Calculated properties

Q: What does the study of doping limits (r²SCAN, against HSE06's band edges) give for CaSO4 [P6222]?
A: The E_pin(p-type) − E_VBM is 0.90 eV, the upper limit of the Fermi level under n-type doping, measured down from the CBM is 1.90 eV and the lower of the two doping limits, each measured into the gap from its band edge is 0.90 eV.

Task: estimate the r²SCAN result for Cu3PtZn [C2/m].
Answer: real relative permittivity (n² − k²) at 633 nm -9.9 and imaginary part of the relative permittivity at 633 nm 12

Task: estimate the r²SCAN result for CdO [I4/mcm].
Answer: effective mass of holes in the a–b plane 3.3 m_e and hole effective mass along the c axis 0.45 m_e

Task: estimate the HSE06 result for Al3As3InSb [P3m1] ((10-10) plane strained biaxially by +3%).
Answer: lattice constant c 14.13 Å, ρ 4.188 g/cc, average distance from each atom to its closest neighbor 2.545 Å, shortest Al nearest-neighbour distance 2.512 Å, distance from aluminum to the furthest atom in its first coordination sphere 2.642 Å and lattice strain perpendicular to the (10-10) planes -1.781 %

Task: estimate the r²SCAN shifted to the HSE06 gap result for Cs2F7I [C2/c].
Answer: n(589 nm) at 17° from c 1.65, refractive index nb at 589 nm 1.68 and n(589 nm) at 59° from the a axis 1.69

Task: estimate the r²SCAN result for AuPSi(11-20) [R3m] (top layer AuPSi, then AuPSi).
Answer: surface energy 0.9 J m-2

Task: estimate the r²SCAN result for AgPd3Pt [C2/m].
Answer: magnetic moment per atom 0.2 μB per atom

Task: estimate the r²SCAN+rVV10 with HSE06 band edges result for the F_S defect in ordered CdTe0.75S0.25 [Pmn21].
Answer: full width at half maximum of the emission band at 300 K for hole capture at charge -1 0.35 eV